First-principles data

| Crystal | Symmetry | Case | Method | Remark | Result |
|---|---|---|---|---|---|
| AuSr₂Ge₂Si | Fmmm | - | r²SCAN | - | Si 3p orbital occupancy per atom 3.4; centre of gravity of the occupied Si 3p states with respect to the Fermi energy -3.09 eV |
| Fe₄CoRhSi₂ (iron cobalt rhodium silicide) | P-4m2 | - | r2SCAN + SOC | - | orbital moment μ_L of Co for spins parallel to the c axis 0.035 μ_B |
| TaSi₂(10-10) on Ga₃PO₇(11-20) | - | - | r2SCAN+rVV10 | - | shortest interatomic distance across the interface 1.75 Å |
| SrPd₆Ge₄ (strontium palladium germanide) | P-6m2 | - | r²SCAN | - | interband imaginary permittivity ε″ at 0.5 eV 64; interband imaginary permittivity ε″ at 0.75 eV 63; interband imaginary permittivity ε″ at 1 eV 37; interband imaginary permittivity ε″ at 1.25 eV 34; interband imaginary permittivity ε″ at 1.5 eV 19; interband imaginary permittivity ε″ at 2 eV 15 |
| Al₃PAs₂ | Cmc2₁ | - | PBEsol | - | lowest zone-centre optic mode frequency (negative when imaginary) 74.16 1/cm; orientationally averaged electronic relative permittivity ε_r,∞ 9.145; direction-averaged lattice contribution to the thermal conductivity at 300 K 33.58 W/mK; κ_l,avg (300 K, no isotope scattering) 33.58 W/mK; directionally averaged long-wavelength refractive index 3.024 |
| Zn(0001) on an Al-terminated Ta₂AlC(0001) (211 MAX type) substrate | - | - | r2SCAN+rVV10 | - | ideal work of separation 1.85 J/m^2; work of adhesion (capped at twice the metal surface energy) 1.15 J/m^2; angle of contact 0 degrees; metal–substrate distance 2.42 Å |
| Ge3AsTe6 | P21/m | - | r2SCAN+rVV10 | - | C44 11.0 GPa; C55 20.7 GPa; C66 23.3 GPa; C15 8.4 GPa; C25 7.8 GPa; C35 -2.8 GPa |
| Zr3Cr2Ga6 | Pmmn | double counting: fixed, bands: pbesol, kelvin: 600 | PBEsol+DMFT at 600 K with a fixed double counting | - | share of the density of states projected onto magnetic ions at the poorer gap edge in dynamical mean-field theory (0 if there is no gap or a wide band sets it) 0.00 % |
| intermetallic Sr₅Al₅Bi | P-6m2 | - | r²SCAN | - | interband imaginary permittivity ε″ at 0.5 eV 28; interband imaginary permittivity ε″ at 0.75 eV 23; interband imaginary permittivity ε″ at 1 eV 31; interband imaginary permittivity ε″ at 1.25 eV 29; interband imaginary permittivity ε″ at 1.5 eV 28; interband imaginary permittivity ε″ at 2 eV 18 |
| YCoRuB₂ (yttrium cobalt ruthenium boride) | I-4m2 | - | r²SCAN | - | shortest Co–B distance 2.05 Å; shortest Ru–B distance 2.05 Å; shortest Y–Co distance 3.00 Å |
| intermetallic YbPd₂Pt | P4/mmm | (001) biaxial strain, ε = -0.8% | r²SCAN | - | cell length a 4.070 Å; theoretical density 14.36 g cm⁻³; longest Yb bond length in the first coordination shell 2.878 Å; out-of-plane strain normal to (001) 0.969 % |
| NaSr₄GdYAlB₆O₁₈ | P1 | - | r²SCAN | - | modulus of elasticity in shear 47 GPa; elastic modulus 119 GPa |
| intermetallic TiRuRhTl | F-43m | - | WC | - | computed band-gap energy 0.00 eV |
| intermetallic Mg₇Zn₂Al₂ | C2/m | - | r²SCAN | - | shortest Zn–Al distance 2.70 Å; shortest Mg–Zn distance 2.74 Å |
| SmMnSi (samarium manganese silicide) | P4/nmm | - | PBEsol+U | - | mean density of states in a window of roughly ±0.2 eV centred on E_F 0.946 states/eV per atom; spin polarization around the Fermi energy -19.82 %; maximum atom-resolved spin moment 5.715 μ_B |
| Ti₃InH (titanium indium hydride) | Pm-3m | - | r²SCAN | - | unscreened plasma frequency 2.01 eV; r.m.s. Fermi speed 1.58 ×10⁵ m/s; ρλ 21.6 ×10⁻¹⁶ Ω m² |
| CoSr₂SbN | P4/mmm | - | r2SCAN + SOC | - | magnetocrystalline anisotropy K -0.52 MJ/m³; magnetic anisotropy ΔE -0.37 meV per magnetic atom |
| intermetallic Y₂RhGa₈ | P4/mmm | - | r²SCAN | - | C11 163 GPa; C12 37.9 GPa; C13 52.6 GPa; C33 160 GPa; C44 48.4 GPa; C66 38.5 GPa |
| NdScO₃(100) on La₂Si₂O₇(011) | - | - | r2SCAN+rVV10 | - | ideal work of separation 1.19 J/m^2; shortest interatomic distance across the interface 2.08 Å; interface dipole potential 2.29 eV |
| Nb(110) on a SnO₂(100) (rutile type) substrate | - | - | r2SCAN+rVV10 with HSE06 band edges | the interface didn't stay intact | barrier height Φ_Bn -0.85 eV |
| AgNb₃O₈ (silver niobium oxide) | Ibam | W_Nb, 8j, frac. coords. 0.24 0.23 0 | DD-RSH-CAM | further charges may be stable | (0/1+) level relative to the valence band maximum 2.97 eV; (0/1+) level's depth below the conduction band minimum 0.79 eV |
| R-3 MgTiO3(0001) on R-3m Sb2Te2Se(0001) | - | - | r2SCAN+rVV10 | - | ideal work of separation 0.41 J/m^2; shortest interatomic distance across the interface 3.05 Å; interface dipole potential -0.15 eV |
| scheelite-type LuVO4 | I41/a | V vacancy | r2SCAN with HSE06 band edges | further charges may be stable | unpaired electron number in the q = +2 state 1; unpaired electron number in the q = +1 state 0.00; unpaired electron number in the q = 0 state 1; unpaired electron number in the q = -1 state 0.00; unpaired electron number in the q = -2 state 1 |
| Hf₄MoSi₃ (hafnium molybdenum silicide) | I4/mcm | (110) biaxial strain, ε = +1.6% | r²SCAN | - | atomic volume 17.6 Å^3/atom |
| intermetallic Sr₄Ag₂Au₅ | P2/m | - | r²SCAN | - | λ at the reflectance dip 690 nm; reflectance R(λ_dip) 48 % |
| Pt3Ti on amorphous HfO2 | - | - | r²SCAN | a learned potential made the glass; this method failed a lab check: effective work function on HfO₂ | EWF 4.584 eV |
| intermetallic NbNi₂ | Immm | - | LAK | - | mean density of states in a window of roughly ±0.2 eV centred on E_F 0.680 states/eV per atom; average v_F 3.750 10⁵ m/s |
| OsSb₂ (osmium antimonide) | Pnnm | - | r²SCAN | - | electron effective mass 0.68 m_0 |
| pyrochlore V₂Dy₂O₇ | - | - | r2SCAN+U | 4f levels left out | computed band-gap energy 0.48 eV |
| intermetallic BaCu₃Al₂ | Cmcm | - | r²SCAN | - | D(E_F) 0.46 per eV per atom |
| intermetallic La₂Pd₃Ga₄Sn | P-4m2 | - | r²SCAN | - | interband imaginary permittivity ε″ at 3 eV 10; interband imaginary permittivity ε″ at 5 eV 7.7 |
| ZrNb2Sn | Cmcm | - | r²SCAN | - | C11 165 GPa; C12 108 GPa; C13 149 GPa; C22 230 GPa; C23 96.0 GPa; C33 157 GPa |